Calculated properties

Fe4CoSiB2 [I4/mcm], (114) face by r²SCAN => γ_surf 2.34 J/m²